Calculated properties

Formula; Symmetry; Theory; Bulk modulus K [GPa]; lab value
BaCu3As3; Pm-3n; DFT-r2SCAN; 74; -
Zn4TeSSe2; P1; Stillinger-Weber (force field); 79; -
Bi12O16(PO4); No. 197; DFT-r2SCAN; 57; -
Ra4SO3; C2/m; PET-MAD-S 1.6+D3(BJ) (machine-learned potential); 46; -
GeSn2C3; No. 156; MACE-MPA-0 (machine-learned potential); 158; -
CaP2O6; No. 14; DFT-r2SCAN; 57; -
Sr3SeTe2; No. 71; DFT-PBEsol; 38; -
AgCuIn2S4 (silver copper indium sulfide); No. 82; DFT-r2SCAN; 66; -
AgMo6S8; R-3; DFT-r2SCAN; 82; -
AlMo7O12 (aluminum molybdenum oxide); No. 148; r2SCAN+U; 197; -
CaAsH; P21/m; PBEsol0+SOC; 44; -
InWO4 (indium tungsten oxide); No. 65; DFT-r2SCAN; 214; -
Bi3GaO6 (bismuth gallium oxide); No. 14; DFT-r2SCAN; 140; -
La5Pd2O12; C2/m; DFT-r2SCAN; 135; -
Ni3P; I-4; PBEsol, Reuss's bound at 300 K, on the crystal relaxed again in that; 217; bulk modulus 195 GPa (schreibersite, 298 K, isothermal, 3rd-order Birch-Murnaghan fit, powder and single-crystal data combined, synchrotron XRD compression)
Y3IrGa3Ge2; P-62m; DFT-r2SCAN; 99; -
NaCaAlF6 (sodium calcium aluminum fluoride); No. 150; DFT-r2SCAN; 65; -
Ca2PbTe3; P-3m1; PET-OMAD-S (machine-learned potential); 37; -
YInS3 (yttrium indium sulfide); No. 148; DFT-r2SCAN; 79; -
CrRh2O6 (chromium rhodium oxide); No. 136; DFT-r2SCAN; 252; -
Ca7Mn16BeAs16 (calcium manganese beryllium arsenide); No. 6; DFT-r2SCAN; 59; -
Ca2Rh4GeAs3; P-4m2; DFT-r2SCAN; 130; -
CaWN3 (calcium tungsten nitride); No. 12; DFT-r2SCAN; 125; -
AgCuGa2S2Te2; No. 5; SevenNet-l3i5 (machine-learned potential); 51; -